DFT results

crystal & space group & case & theory & result \\
\hline
Fe$_{3}$V(PO$_{4}$)$_{6}$ & R3, rhombohedral & - & r²SCAN+U & intraband plasma frequency 0.61 eV; rms electron group velocity at E$_{F}$ 0.80 ×10⁵ m/s; figure of merit ρ$_{0λ}$ 117 ×10⁻¹⁶ Ω m²; minimum plasma energy ħω_p 0.35 eV; maximum Drude plasma frequency 0.93 eV; ρ × λ (best axis) 54.0 ×10⁻¹⁶ Ω m² \\
Y3Au2In4 & C2/m & - & DFT (r2SCAN) & Y 4d orbital occupancy per atom 2.0; occupied Y 4d band center relative to the Fermi level -2.42 eV; Au 5d orbital occupancy per atom 9.6; occupied Au 5d band center relative to the Fermi level -5.07 eV; In 5s orbital occupancy per atom 1.1; occupied In 5s band center relative to the Fermi level -6.38 eV \\
Ba$_{2}$MnGe$_{2}$O$_{7}$ & P$\bar{4}$2$_{1}$m, tetragonal & at 300 K & r²SCAN+U & a-axis lattice thermal conductivity 2.0 W m⁻¹ K⁻¹; lattice thermal conductivity along [010] 2.0 W m⁻¹ K⁻¹; LTC along the c-axis 1.6 W m⁻¹ K⁻¹ \\
Gd$_{3}$Al$_{5}$O$_{12}$ & Ia$\bar{3}$d, cubic & - & DFT (r2SCAN) & B$_{0}$ 185 GPa \\
Bi2In4S9 & P-3c1 & Pb on Bi's site, in the growth that favours it most & r²SCAN with HSE06 band edges & E$_{form}$ (E$_{F}$ at midgap) 0.34 eV \\
Ca$_{2}$Nb$_{2}$O$_{7}$ & Cmc2$_{1}$, orthorhombic & - & DFT (r2SCAN) & hole effective mass along a 1.2 m₀; hole effective mass along [001] 5.0 m₀ \\
Pd$_{8}$Ge$_{2}$P & C2/m, monoclinic & - & DFT (r2SCAN) & E$_{form}$ -0.47 eV/atom \\
Ga4N3As & P3m1 & - & GFN1-xTB (tight binding) & average volume per atom 15.7 Å^3/atom \\
Ga4SbAs3 & P-43m & C on Sb's site & r²SCAN+rVV10 with HSE06 band edges & (1-/0) level relative to the valence band maximum 0.03 eV; (1-/0) level's depth below the conduction band minimum 0.80 eV \\
NaPbYO$_{3}$ & P2$_{1}$/m, monoclinic & - & r²SCAN+rVV10 & O 2p orbital occupancy per atom 5.0; O 2p-band center vs. VBM (occupied states) -1.83 eV \\
BaSrSi & Pnma & at 300 K & DFT (r2SCAN) & a-axis lattice thermal conductivity 1.2 W m⁻¹ K⁻¹; lattice thermal conductivity along [010] 1.4 W m⁻¹ K⁻¹; LTC along the c-axis 1.1 W m⁻¹ K⁻¹ \\
BiTiTaO6 & P-31c & - & DFT (r2SCAN) & principal EFG component V$_{zz}$ at the Bi site -6.86 ×10²¹ V/m²; asymmetry parameter of the electric field gradient at Bi 0.00; magnitude of C$_{Q}$(Bi) 70.0 MHz; highest Bi NQR frequency 11.7 MHz; principal EFG component V$_{zz}$ at the Ti site 0.51 ×10²¹ V/m²; asymmetry parameter of the electric field gradient at Ti 0.00 \\